Calculated properties

Calculations on amorphous Te<sub>70</sub>Si<sub>18</sub>As<sub>12</sub> with r2SCAN+D3 (remark: a learned potential made the glass) yield an energy of formation (E<sub>form</sub>) of 0.054 eV/atom.
Calculations on La<sub>2</sub>Sc<sub>4</sub>Si<sub>3</sub>O<sub>2</sub> (I4/mmm) with r2SCAN meta-GGA yield a free-carrier plasma energy without interband screening of 1.95 eV, a smallest eigenvalue of the unscreened plasma frequency tensor of 1.38 eV, a position of the lowest plasmon resonance of 14.08 eV, an opaque-surface solar absorptance α<sub>sol</sub> of 57 %, a VLT (10 nm film) of 33 % and a width of the hyperbolic frequency range of 0.00 eV.
With HSE06 hybrid DFT, we obtain for K<sub>4</sub>N<sub>2</sub>Br<sub>3</sub> (C2/c) a largest magnitude of the magnetisation integrated over one N-centred atomic sphere of 0.15 μB.
Calculations on Cr3PtB3 (Cmcm) with r2SCAN meta-GGA yield a bulk modulus B of 177 GPa.
With r2SCAN meta-GGA, we obtain for Y<sub>2</sub>Pd<sub>4</sub>GaGe<sub>3</sub> (P-4m2) (remark: metallic, and in good metals electrons carry most of the heat) a Pugh ratio (K/G) of 3.56, a v<sub>l</sub> of 4.63 km/s, a shear-wave speed c<sub>s</sub> of 2.09 km/s, an average sound speed v<sub>avg</sub> of 2.36 km/s, a T<sub>D</sub> of 267 K and a κ<sub>min</sub> of 0.71 W/m·K.
With r2SCAN and HSE06, we obtain for CuTaO<sub>3</sub>F (P-1) a ν of the strongest IR band of 571 cm^-1, an integrated molar absorption coefficient of the strongest IR band of 1293 km/mol, a total integrated IR intensity of 5115 km/mol and a highest polar longitudinal optical phonon frequency of 1029 cm^-1.
Calculations on NaAgZnCl<sub>4</sub> (Imma) with r2SCAN meta-GGA yield an EFG V<sub>zz</sub> (Zn) of -0.074 ×10²¹ V/m², a η of the EFG at Zn of 0.57, a modulus of the zinc nuclear quadrupole coupling e²Qq/h of 0.219 MHz and a highest ν<sub>NQR</sub>(Zn) of 0.062 MHz.
With r2SCAN meta-GGA, we obtain for SrGeOS (Pbcm) (temperature: 600 K) a median speed of the phonons responsible for heat conduction along the easiest heat-flow direction of 2.1 km/s and a median lifetime of the phonons responsible for heat conduction along the easiest heat-flow direction of 5.1 ps.
With r2SCAN meta-GGA, we obtain for NbO<sub>2</sub> (P2<sub>1</sub>/c) a magnetic moment of 0.00 Bohr magnetons per atom.
Calculations on PuWN<sub>3</sub> (Ama2) with r2SCAN meta-GGA yield a volume of 15.2 Å³/atom.
Calculations on Al<sub>2</sub>NP (Pmn2<sub>1</sub>) (at 6 gigapascals) with HSE06 hybrid DFT yield a theoretical smallest valence-to-conduction band gap at the same k-point of 1.189 eV.
Calculations on Hf<sub>3</sub>Si<sub>2</sub> (P4/mbm) with BLYP yield a volume of 18.8 Å³/atom.
Calculations on Cr4Ru (I4/m) (-1% biaxial strain in the (001) plane) with HSE06 hybrid DFT yield a lowest optical-branch frequency at the BZ center (negative for an imaginary mode) of 178.1 cm^-1.
With r2SCAN meta-GGA, we obtain for K<sub>2</sub>Pd(NO<sub>3</sub>)<sub>4</sub> (P2<sub>1</sub>/c) a hull distance of 0.0 meV per atom, an atomisation energy per atom of 3.83 eV/atom and a D<sub>calc</sub> of 2.57 g/cm³. In the lab, it shows a density of 2.479 g/cm³ (single crystal, X-ray density from cell, X-ray diffraction).
Calculations on V<sub>3</sub>AlB<sub>4</sub> (Pmmm) with r2SCAN meta-GGA yield an EFG V<sub>zz</sub> (Al) of -0.59 ×10²¹ V/m², a η of the EFG at Al of 0.22, a modulus of the aluminum nuclear quadrupole coupling e²Qq/h of 2.11 MHz and a highest ν<sub>NQR</sub>(Al) of 0.627 MHz.
Calculations on Te<sub>Sn</sub> in SnTe (Pnma) (optimal growth conditions for forming the defect) with r2SCAN+rVV10 with HSE06 band edges (remark: further charges may be stable) yield an E<sub>form</sub> at the VBM (q = +2) of 1.42 eV, an E<sub>form</sub> at the VBM (q = +1) of 1.27 eV, an E<sub>form</sub> at the VBM (q = 0) of 1.24 eV, an E<sub>form</sub> at the VBM (q = -1) of 1.67 eV and an E<sub>form</sub> at the VBM (q = -2) of 2.05 eV.